compound; method; remark; result
PtSTe on SnSe2; r2SCAN+rVV10 with HSE06 band edges; unreliable, as it has next to no gap; conduction band offset (PtSTe relative to SnSe2) 1.04 eV
MoxW1−xS2 (x = 0.25)/HfSeS vdW heterojunction; r2SCAN+rVV10 with HSE06 band edges; -; conduction band offset (Mo0.25W0.75S2 relative to HfSeS) 0.793 eV